Simulation summary

* magnesium sulphate (MgSO$_4$) in No. 216: r²SCAN energy separation between the two highest valence bands 0.00 eV
* Ga1 In1 Mg3 O6 in No. 160: r²SCAN energy separation between the two highest valence bands 0.00 eV
* C$_3$H$_7$CdCl$_2$NO$_2$ in No. 33: r2SCAN+rVV10 energy separation between the two highest valence bands 0.00 eV
* B5 Nd1 O10 Zn1 in No. 14: r²SCAN energy separation between the two highest valence bands 0.00 eV
* vanadium dioxyfluoride (VO$_2$F) in No. 19: r²SCAN energy separation between the two highest valence bands 0.00 eV
* Bi2 Po2 Se1 in No. 166: r2SCAN+rVV10 energy separation between the two highest valence bands 0.58 eV
* Ba4 Li1 Pa3 S12 in No. 229: r2SCAN+rVV10 energy separation between the two highest valence bands 0.00 eV